r2SCAN+rVV10 gives C24H24O18Yb2 (space group P-1) a distance to the convex hull of 126 meV atom⁻¹, an atomisation energy per atom of 5.18 eV atom⁻¹, a volumetric mass density of 2.38 g/cm³ and a formation energy with SOC of -0.815 eV atom⁻¹.
DFT-r2SCAN predicts that BaSr11Al4O16F4 (space group P422) has a distance to the convex hull of 1 meV atom⁻¹, an atomisation energy per atom of 5.72 eV atom⁻¹ and a volumetric mass density of 4.97 g/cm³.
r2SCAN+rVV10 predicts that Rb2AgCl7 (space group C2/m) has a distance to the convex hull of 28 meV atom⁻¹, an atomisation energy per atom of 2.60 eV atom⁻¹ and a volumetric mass density of 3.03 g/cm³.
r2SCAN+rVV10 predicts that RbFe2Se3 (space group Cmcm) has a distance to the convex hull of 0.0 meV atom⁻¹, an atomisation energy per atom of 3.92 eV atom⁻¹ and a volumetric mass density of 4.64 g/cm³.
r2SCAN+rVV10 gives AlSeI (space group Pca21) a distance to the convex hull of 8 meV atom⁻¹, an atomisation energy per atom of 3.53 eV atom⁻¹, a volumetric mass density of 3.97 g/cm³ and a formation energy with SOC of -0.890 eV atom⁻¹. Experimentally, AlSeI (monoclinic, P21/m) has a density of 3.3 g/cm³.
r2SCAN+U gives FrNp3O9 (space group P-1) a distance to the convex hull of 0.0 meV atom⁻¹ and a volumetric mass density of 7.71 g/cm³.
r2SCAN+U predicts that SrCuF4 (space group I41/a) has a distance to the convex hull of 69 meV atom⁻¹ and a volumetric mass density of 4.37 g/cm³.
r2SCAN+rVV10 gives ordered CsI0.25Br0.75 (space group Cmmm) a distance to the convex hull of 48 meV atom⁻¹, an atomisation energy per atom of 3.07 eV atom⁻¹, a volumetric mass density of 3.77 g/cm³ and a formation energy with SOC of -1.943 eV atom⁻¹.